Computed values

[HSE06+SOC] Si0.5625Ge0.34375Sn0.09375/Ge heterojunction, coherently strained to (001)-oriented Ge: conduction-band edge of Ge above that of Si0.5625Ge0.34375Sn0.09375 = 0.264 eV, valence-band edge of Si0.5625Ge0.34375Sn0.09375 above that of Ge = -0.307 eV, computed band gap of Si0.5625Ge0.34375Sn0.09375 = 0.759 eV, computed band gap of Ge = 0.716 eV
[HSE06+SOC] Al0.5Ga0.5Sb/Hg0.5Zn0.5Se0.3125Te0.6875 heterojunction, coherently strained to (110)-oriented GaSb (remark: this method failed a lab check: barrier for electrons): conduction-band edge of Hg0.5Zn0.5Se0.3125Te0.6875 above that of Al0.5Ga0.5Sb = -0.843 eV
[HSE06+SOC] GaAs/AlAs0.4375P0.5625 on GaAs(001): conduction-band edge of AlAs0.4375P0.5625 above that of GaAs = -0.166 eV, valence-band edge of GaAs above that of AlAs0.4375P0.5625 = 0.764 eV, computed band gap of GaAs = 1.304 eV, computed band gap of AlAs0.4375P0.5625 = 1.902 eV
[HSE06+SOC] AlP0.875Sb0.125/In0.3125Ga0.6875P heterojunction, coherently strained to (001)-oriented Al0.375Ga0.625P: conduction-band edge of In0.3125Ga0.6875P above that of AlP0.875Sb0.125 = 0.542 eV, valence-band edge of AlP0.875Sb0.125 above that of In0.3125Ga0.6875P = -0.091 eV, computed band gap of AlP0.875Sb0.125 = 1.547 eV, computed band gap of In0.3125Ga0.6875P = 1.998 eV
[HSE06+SOC] In0.25Al0.75P/Al0.4375Ga0.5625As heterojunction, coherently strained to (001)-oriented Al0.4375Ga0.5625As: conduction-band edge of Al0.4375Ga0.5625As above that of In0.25Al0.75P = 0.447 eV, valence-band edge of In0.25Al0.75P above that of Al0.4375Ga0.5625As = -0.574 eV, computed band gap of In0.25Al0.75P = 2.038 eV, computed band gap of Al0.4375Ga0.5625As = 1.910 eV
[a dielectric-dependent hybrid+SOC] BaZr0.75Ti0.25O3/LaScO3 heterojunction, coherently strained to (001)-oriented BaZr0.75Ti0.25O3 (remark: this method failed a lab check: barrier for electrons): conduction-band edge of LaScO3 above that of BaZr0.75Ti0.25O3 = 1.830 eV
[HSE06+SOC] Si0.78125Ge0.21875/Si0.90625Ge0.09375 heterojunction, coherently strained to (001)-oriented Si: conduction-band edge of Si0.90625Ge0.09375 above that of Si0.78125Ge0.21875 = -0.0399 eV, valence-band edge of Si0.78125Ge0.21875 above that of Si0.90625Ge0.09375 = 0.130 eV, computed band gap of Si0.78125Ge0.21875 = 0.956 eV, computed band gap of Si0.90625Ge0.09375 = 1.05 eV
[a dielectric-dependent hybrid+SOC] BaHf0.75Ti0.25O3/KNbO3 heterojunction, coherently strained to (001)-oriented LaAl0.25Lu0.75O3 (remark: this method failed a lab check: barrier for electrons): conduction-band edge of KNbO3 above that of BaHf0.75Ti0.25O3 = -1.190 eV
[a dielectric-dependent hybrid+SOC] β-Al1.5Ga0.5O3/β-Al1.25Ga0.75O3 on β-Al1.25Ga0.75O3(001): conduction-band edge of β-Al1.25Ga0.75O3 above that of β-Al1.5Ga0.5O3 = -0.184 eV, computed band gap of β-Al1.5Ga0.5O3 = 6.972 eV, computed band gap of β-Al1.25Ga0.75O3 = 6.701 eV
[HSE06+SOC] Mg0.375Cd0.125Zn0.5O/Cd0.125Zn0.875O heterojunction, coherently strained to (10−10)-oriented GaN: conduction-band edge of Cd0.125Zn0.875O above that of Mg0.375Cd0.125Zn0.5O = -0.458 eV, computed band gap of Mg0.375Cd0.125Zn0.5O = 3.00 eV, computed band gap of Cd0.125Zn0.875O = 2.13 eV
[HSE06+SOC] GaAs0.6875P0.3125/Hg0.5Zn0.375Mg0.125S heterojunction, coherently strained to (110)-oriented GaAs (remark: this method failed a lab check: barrier for electrons): conduction-band edge of Hg0.5Zn0.375Mg0.125S above that of GaAs0.6875P0.3125 = -0.819 eV
[HSE06+SOC] In0.875Al0.125As0.25P0.75/InAs on InAs(001): conduction-band edge of InAs above that of In0.875Al0.125As0.25P0.75 = -0.500 eV, valence-band edge of In0.875Al0.125As0.25P0.75 above that of InAs = -0.176 eV, computed band gap of In0.875Al0.125As0.25P0.75 = 0.975 eV, computed band gap of InAs = 0.300 eV
[HSE06+SOC] In0.6875Al0.3125As/In0.625Al0.375As0.4375P0.5625 on InP(001): conduction-band edge of In0.625Al0.375As0.4375P0.5625 above that of In0.6875Al0.3125As = 0.323 eV, valence-band edge of In0.6875Al0.3125As above that of In0.625Al0.375As0.4375P0.5625 = 0.261 eV, computed band gap of In0.6875Al0.3125As = 1.003 eV, computed band gap of In0.625Al0.375As0.4375P0.5625 = 1.587 eV
[HSE06+SOC] InAs0.3125P0.6875/In0.5625Ga0.4375As heterojunction, coherently strained to (001)-oriented InP: conduction-band edge of In0.5625Ga0.4375As above that of InAs0.3125P0.6875 = -0.176 eV, valence-band edge of InAs0.3125P0.6875 above that of In0.5625Ga0.4375As = -0.243 eV, computed band gap of InAs0.3125P0.6875 = 1.020 eV, computed band gap of In0.5625Ga0.4375As = 0.601 eV
[HSE06+SOC] Hg0.0625Cd0.9375S0.6875Te0.3125/ZnTe heterojunction, coherently strained to (001)-oriented GaSb: conduction-band edge of ZnTe above that of Hg0.0625Cd0.9375S0.6875Te0.3125 = 1.248 eV, valence-band edge of Hg0.0625Cd0.9375S0.6875Te0.3125 above that of ZnTe = -0.496 eV, computed band gap of Hg0.0625Cd0.9375S0.6875Te0.3125 = 1.207 eV, computed band gap of ZnTe = 1.959 eV
[a dielectric-dependent hybrid+SOC] KNbO3/K0.5Ag0.5Nb0.25Sb0.75O3 on K0.5Ag0.5Nb0.25Sb0.75O3(001) (remark: this method failed a lab check: barrier for electrons): conduction-band edge of K0.5Ag0.5Nb0.25Sb0.75O3 above that of KNbO3 = 0.012 eV
[HSE06+SOC] InAs/In0.125Al0.4375Ga0.4375Sb heterojunction, coherently strained to (001)-oriented Al0.125Ga0.875Sb: conduction-band edge of In0.125Al0.4375Ga0.4375Sb above that of InAs = 1.288 eV, valence-band edge of InAs above that of In0.125Al0.4375Ga0.4375Sb = -0.462 eV, computed band gap of InAs = 0.251 eV, computed band gap of In0.125Al0.4375Ga0.4375Sb = 1.077 eV
[HSE06+SOC] Zn0.1875Cd0.1875Mg0.625S0.8125Se0.1875/Zn0.9375Mg0.0625S0.0625Se0.9375 heterojunction, coherently strained to (001)-oriented GaAs: conduction-band edge of Zn0.9375Mg0.0625S0.0625Se0.9375 above that of Zn0.1875Cd0.1875Mg0.625S0.8125Se0.1875 = -0.104 eV, valence-band edge of Zn0.1875Cd0.1875Mg0.625S0.8125Se0.1875 above that of Zn0.9375Mg0.0625S0.0625Se0.9375 = -0.910 eV, computed band gap of Zn0.1875Cd0.1875Mg0.625S0.8125Se0.1875 = 3.416 eV, computed band gap of Zn0.9375Mg0.0625S0.0625Se0.9375 = 2.402 eV
[a dielectric-dependent hybrid+SOC] β-AlIn0.5Ga0.5O3/β-Al0.25In0.25Ga1.5O3 heterojunction, coherently strained to (−201)-oriented β-AlIn0.5Ga0.5O3: conduction-band edge of β-Al0.25In0.25Ga1.5O3 above that of β-AlIn0.5Ga0.5O3 = -0.262 eV, computed band gap of β-AlIn0.5Ga0.5O3 = 5.141 eV, computed band gap of β-Al0.25In0.25Ga1.5O3 = 4.935 eV
[HSE06+SOC] InAs0.0625P0.9375/InAs0.4375P0.5625 heterojunction, coherently strained to (001)-oriented InP: conduction-band edge of InAs0.4375P0.5625 above that of InAs0.0625P0.9375 = -0.174 eV, valence-band edge of InAs0.0625P0.9375 above that of InAs0.4375P0.5625 = -0.239 eV, computed band gap of InAs0.0625P0.9375 = 1.309 eV, computed band gap of InAs0.4375P0.5625 = 0.896 eV
[HSE06+SOC] CdS0.375Se0.625/In0.3125Ga0.6875P0.125Sb0.875 heterojunction, coherently strained to (110)-oriented InAs (remark: this method failed a lab check: barrier for electrons): conduction-band edge of In0.3125Ga0.6875P0.125Sb0.875 above that of CdS0.375Se0.625 = 0.548 eV
[HSE06+SOC] Si0.5625Ge0.4375/Si heterojunction, coherently strained to (001)-oriented Si: conduction-band edge of Si above that of Si0.5625Ge0.4375 = -0.150 eV, valence-band edge of Si0.5625Ge0.4375 above that of Si = 0.456 eV, computed band gap of Si0.5625Ge0.4375 = 0.816 eV, computed band gap of Si = 1.12 eV
[HSE06+SOC] InAs/In0.6875Ga0.3125As0.6875Sb0.3125 heterojunction, coherently strained to (001)-oriented InAs: conduction-band edge of In0.6875Ga0.3125As0.6875Sb0.3125 above that of InAs = 0.165 eV, valence-band edge of InAs above that of In0.6875Ga0.3125As0.6875Sb0.3125 = -0.285 eV, computed band gap of InAs = 0.300 eV, computed band gap of In0.6875Ga0.3125As0.6875Sb0.3125 = 0.180 eV
[HSE06+SOC] GaAs0.5Sb0.5/In0.5Ga0.5As heterojunction, coherently strained to (001)-oriented GaAs0.5Sb0.5: conduction-band edge of In0.5Ga0.5As above that of GaAs0.5Sb0.5 = -0.453 eV, valence-band edge of GaAs0.5Sb0.5 above that of In0.5Ga0.5As = 0.360 eV, computed band gap of GaAs0.5Sb0.5 = 0.754 eV, computed band gap of In0.5Ga0.5As = 0.661 eV